Computed values

With HSE06, we obtain for MnRuAuAl (F-43m) a conventional cell volume (16 atoms) of 235.9 Å³.
With PET-OMAD-S (machine-learned potential), we obtain for Si3Sn (Cmcm) a conventional cell volume of 371.6 Å³ and a number of formula units Z of 4.
With r2SCAN+D3(BJ), we obtain for CF3I (Cmce) a conventional cell volume (Z = 8) of 818.6 Å³ and a volume per atom of 20.46 Å³.
Calculations on PdSb3Zr2 (P-4m2) with PET-OMat-S (machine-learned potential) yield a conventional cell volume of 136.0 Å³, a number of formula units Z of 1 and a volume per atom of 22.66 Å³.
Calculations on AlB3In2N6 (P-6) with PBE+D3(BJ) yield a conventional cell volume of 152.4 Å³, a number of formula units Z of 1 and a volume per atom of 12.70 Å³.
With PBE+D3(BJ), we obtain for ReS3SeW (P3m1) a conventional cell volume (Z = 1) of 107.5 Å³.
With HSE06+D3, we obtain for BeFI (P21/c) a conventional cell volume (12 atoms) of 266.5 Å³.
With PBEsol, we obtain for Fe2O3 (R-3c) a conventional cell volume (hexagonal axes, 30 atoms) of 253.9 Å³.
With rVV10, we obtain for CdFPSr (P4/nmm) a conventional cell volume (8 atoms) of 164.5 Å³.
Calculations on ZrO2 (Pbcn) with rigid-ion Morse (force field) yield a conventional cell volume (Z = 12) of 458.5 Å³ and a volume per atom of 12.74 Å³.
Calculations on Mg3Co2Ru (P-3m1) with r2SCAN yield a conventional cell volume of 91.08 Å³ and a number of atoms in the cell of 6.
Calculations on Bi3SbSeTe5 (Cm) with SevenNet-0+D3(BJ) (machine-learned potential) yield a conventional cell volume (20 atoms) of 642.1 Å³ and a volume per atom of 32.10 Å³.
Calculations on LaVOS2 (C2/m) with r2SCAN yield a conventional cell volume of 352.2 Å³ and a number of formula units Z of 4.
Calculations on GeWSe4 (P2/m) with rev-vdW-DF2 yield a conventional cell volume (6 atoms) of 135.0 Å³ and a volume per atom of 22.49 Å³.
Calculations on CGe (P3m1) with r2SCAN yield a conventional cell volume (6 atoms) of 77.79 Å³ and a volume per atom of 12.96 Å³.
With PBEsol, we obtain for B2S6SiSr (P1) a conventional cell volume of 180.2 Å³ and a number of atoms in the cell of 10.
With HSE12s+SOC, we obtain for AuCu2In2NiTa2 (P-4m2) a conventional cell volume (8 atoms) of 127.2 Å³.
With PBEsol, we obtain for CrB-type BTa a conventional cell volume of 88.96 Å³, a number of atoms in the cell of 8 and a volume per atom of 11.12 Å³.
With MS1, we obtain for Nb2Tl (I4/mmm) a conventional cell volume (Z = 2) of 116.4 Å³.
With SevenNet-l3i5 (machine-learned potential), we obtain for PtPdGe (P-62m) a conventional cell volume (Z = 3) of 142.0 Å³.
Calculations on AgScSe2 (R-3m) with r2SCAN+rVV10 yield a conventional cell volume (hexagonal axes, 12 atoms) of 260.0 Å³ and a volume per atom of 21.67 Å³.
Calculations on CuPt-ordered AlAs2Ga (R3m) with r2SCAN yield a conventional cell volume (hexagonal axes) of 273.9 Å³ and a number of formula units Z of 3.
With MACE-MPA-0 (machine-learned potential), we obtain for Cl2K (C2/m) a conventional cell volume of 421.9 Å³ and a number of atoms in the cell of 12.
Calculations on BiLaO2Se (I4mm) with MACE-MPA-0+D3(BJ) (machine-learned potential) yield a conventional cell volume of 193.7 Å³ and a number of atoms in the cell of 10.